First-principles data

RbAlTi3O8 [Cm]
functional: r²SCAN
crystallographic density D_x: 4.28 g/cm³
energy relative to competing phases: 21 meV per atom
atomization energy per atom: 6.35 eV per atom

La5Sn2Sb2 [Cmce]
functional: r2SCAN+rVV10
crystallographic density D_x: 6.56 g/cm³
energy relative to competing phases: 0 meV per atom
atomization energy per atom: 4.89 eV per atom
electronic density of states at the Fermi level N(E_F): 0.98 per eV per atom

In₅As₃S₃ [Pmm2]
functional: r²SCAN
crystallographic density D_x: 4.72 g/cm³
energy relative to competing phases: 43 meV per atom
atomization energy per atom: 3.20 eV per atom

CdVO3 [Pnma]
functional: r²SCAN
crystallographic density D_x: 5.23 g/cm³
energy relative to competing phases: -2 meV per atom
atomization energy per atom: 4.98 eV per atom

HgBeS₂ [I-42d]
functional: r2SCAN+rVV10
crystallographic density D_x: 5.99 g/cm³
energy relative to competing phases: 41 meV per atom
atomization energy per atom: 3.39 eV per atom

BaCa₂Bi₃ [Cmcm]
functional: rev-vdW-DF2
crystallographic density D_x: 6.22 g/cm³
energy relative to competing phases: 63 meV per atom
electronic density of states at the Fermi level N(E_F): 0.39 per eV per atom

trirutile V₂WO₆
functional: r²SCAN
crystallographic density D_x: 6.69 g/cm³
energy relative to competing phases: -20 meV per atom
atomization energy per atom: 6.36 eV per atom
observed: density 6.64 g/cm³ (trirutile, powder, X-ray density)

a-Zr₀.₆₉Nb₀.₁₉La₀.₁₂O₂.₀₃
functional: r2SCAN+rVV10
remark: a learned potential made the glass
dens.: 5.498 g/cm³
Young's modulus: 119.875 GPa
average coordination number of the cations: 6.472
mean nearest-neighbour bond distance: 2.157 Å
energy of formation: -3.527 eV per atom